r²SCAN+U gives UK2I5 [Pnma, No. 62] an iodine 5p band centre (filled states only, valence band top at zero) of -2.29 eV.
r2SCAN predicts that a randomly mixed alloy of Mg0.143Zn0.857V2O6 [C2/m, No. 12] has a mean Mg–O NN distance of 2.12 Å and a mean Zn–O NN distance of 2.13 Å.
r²SCAN+U predicts that CrMn2K2O6 [C2, No. 5] has a volume of 13 Å³ per atom.
r²SCAN+SOC predicts that Nb3Cr2Ru [P4/mmm] has a local orbital moment on Ru for spin quantisation along the c axis of 0.005 μ_B and a m_orb(Ru) for M ∥ a of 0.005 μ_B.